Simulation summary

Ta3GaC [Cmcm, no. 63], dilute limit of Cd doping
functional: r²SCAN
heat of solution of Cd: 1.87 eV
heat of solution of Cd at saturation: 1.87 eV
change of volume by one atom of Cd: 5.4 Å³